Co3GaAl2 (P4/mmm, #123) | HSEsol | compression modulus: 219 GPa